DFT results

HSE06 gives Ga3AlSbAs3 (P63mc) a calculated direct gap E_g^dir of 1.41 eV.
HSE06 predicts that AgScSe2 (R-3m) has a calculated direct gap E_g^dir of 2.50 eV.
r2SCAN gives Li2AgF4 (I4/mmm) a calculated direct gap E_g^dir of 0.42 eV.
HSE06 predicts that MoSb2O6 (Fmm2) has a calculated direct gap E_g^dir of 3.14 eV.